When Ag2CuLa2 (Amm2) is calculated with DFT-r2SCAN, the energy above hull is 33 meV/atom, the cohesive energy is 3.72 eV/atom, the states at Fermi level is 0.64 per eV per atom, the unenhanced Sommerfeld coefficient is 7.55 mJ/(mol K²) and the density is 7.51 g/cm³.
We ran DFT-r2SCAN on Pd7ScSr2P3 (I-4m2) and found that its energy above hull is 15 meV/atom, its cohesive energy is 4.53 eV/atom, its states at Fermi level is 0.35 per eV per atom, its unenhanced Sommerfeld coefficient is 10.7 mJ/(mol K²) and its density is 7.56 g/cm³.
We ran r2SCAN+rVV10 on ZrK7P4 (Pmn21) and found that its energy above hull is 2 meV/atom, its cohesive energy is 2.82 eV/atom, its states at Fermi level is 0.79 per eV per atom, its unenhanced Sommerfeld coefficient is 22.4 mJ/(mol K²) and its density is 2.20 g/cm³.
We ran DFT-r2SCAN on ZnCo (P4/nmm) and found that its energy above hull is 59 meV/atom, its cohesive energy is 3.10 eV/atom, its states at Fermi level is 0.60 per eV per atom, its unenhanced Sommerfeld coefficient is 2.84 mJ/(mol K²) and its density is 8.44 g/cm³.
We ran DFT-r2SCAN on EuCo2Ga8 (Pbam) and found that its energy above hull is 0.0 meV/atom, its cohesive energy is 3.46 eV/atom, its states at Fermi level is 0.21 per eV per atom, its unenhanced Sommerfeld coefficient is 5.4 mJ/(mol K²) and its density is 7.85 g/cm³.
When La4Rh2I (R-3m) is calculated with r2SCAN+rVV10, the energy above hull is 39 meV/atom, the cohesive energy is 5.17 eV/atom, the states at Fermi level is 0.84 per eV per atom, the unenhanced Sommerfeld coefficient is 13.86 mJ/(mol K²), the density is 6.54 g/cm³ and the formation energy with spin-orbit coupling is -0.875 eV/atom.
When Sn4Au3Ba2Sb (P-4m2) is calculated with DFT-r2SCAN, the energy above hull is 75 meV/atom, the cohesive energy is 3.56 eV/atom, the states at Fermi level is 0.33 per eV per atom, the unenhanced Sommerfeld coefficient is 7.8 mJ/(mol K²), the density is 8.76 g/cm³ and the formation energy with spin-orbit coupling is -0.577 eV/atom.
When Ca3PdGa3Si2 (P-62m) is calculated with DFT-r2SCAN, the energy above hull is 81 meV/atom, the cohesive energy is 3.73 eV/atom, the states at Fermi level is 0.29 per eV per atom, the unenhanced Sommerfeld coefficient is 6.03 mJ/(mol K²) and the density is 4.58 g/cm³.
When VCrIr3 (P-1) is calculated with DFT-r2SCAN, the energy above hull is 90 meV/atom, the cohesive energy is 6.26 eV/atom, the states at Fermi level is 0.67 per eV per atom, the unenhanced Sommerfeld coefficient is 7.85 mJ/(mol K²), the density is 16.44 g/cm³ and the formation energy with spin-orbit coupling is -0.355 eV/atom.
When InZnCuLa (F-43m) is calculated with DFT-r2SCAN, the energy above hull is 97 meV/atom, the cohesive energy is 3.28 eV/atom, the states at Fermi level is 0.37 per eV per atom, the unenhanced Sommerfeld coefficient is 3.52 mJ/(mol K²) and the density is 7.60 g/cm³.
We ran DFT-r2SCAN on Ga3CuBa (I4mm) and found that its energy above hull is 46 meV/atom, its cohesive energy is 3.28 eV/atom, its states at Fermi level is 0.40 per eV per atom, its unenhanced Sommerfeld coefficient is 4.65 mJ/(mol K²) and its density is 6.40 g/cm³.
We ran DFT-r2SCAN on BaMg4Ag2Au (R-3m) and found that its energy above hull is 99 meV/atom, its cohesive energy is 2.51 eV/atom, its states at Fermi level is 0.52 per eV per atom, its unenhanced Sommerfeld coefficient is 9.68 mJ/(mol K²), its density is 5.48 g/cm³ and its formation energy with spin-orbit coupling is -0.256 eV/atom.